Within r²SCAN, ferroelectric lithium metatantalate in R3c is found to have an average linear thermal expansion coefficient at room temperature of 11.3 10⁻⁶/K, a mean αL (300–1000 K) of 13.4 10⁻⁶/K, a fully quasi-harmonic thermal expansion coefficient at room temperature of 12.1 10⁻⁶/K, a mode-averaged Grüneisen parameter ⟨γ⟩ at room temperature of 1.45, a thermal pressure coefficient γV at room temperature of 4.3 MPa/K and a relative volume increase due to zero-point motion of 1.07 % of volume. Experimentally, it has a linear thermal expansion coefficient of 16.1 10⁻⁶/K (single crystal, along a, 273 to 383 K). MgBaGe in P4/nmm was studied in r²SCAN, where its average linear thermal expansion coefficient at room temperature equals 16.4 10⁻⁶/K, its mean αL (300–1000 K) equals 16.8 10⁻⁶/K, its fully quasi-harmonic thermal expansion coefficient at room temperature equals 17.6 10⁻⁶/K, its mode-averaged Grüneisen parameter ⟨γ⟩ at room temperature equals 1.22, its thermal pressure coefficient γV at room temperature equals 1.7 MPa/K and its relative volume increase due to zero-point motion equals 0.48 % of volume. Within r²SCAN+rVV10, Al2MgSe4 in R-3m is found to have an average linear thermal expansion coefficient at room temperature of 8.7 10⁻⁶/K, a mean αL (300–1000 K) of 9.4 10⁻⁶/K, a fully quasi-harmonic thermal expansion coefficient at room temperature of 9.3 10⁻⁶/K, a mode-averaged Grüneisen parameter ⟨γ⟩ at room temperature of 0.54, a thermal pressure coefficient γV at room temperature of 0.84 MPa/K and a relative volume increase due to zero-point motion of 0.45 % of volume. Within r²SCAN, antiperovskite tetramanganese nitride in Pm-3m is found to have an average linear thermal expansion coefficient at room temperature of 7.5 10⁻⁶/K, a mean αL (300–1000 K) of 8.8 10⁻⁶/K, a fully quasi-harmonic thermal expansion coefficient at room temperature of 7.8 10⁻⁶/K, a mode-averaged Grüneisen parameter ⟨γ⟩ at room temperature of 1.05, a thermal pressure coefficient γV at room temperature of 3.0 MPa/K and a relative volume increase due to zero-point motion of 0.64 % of volume.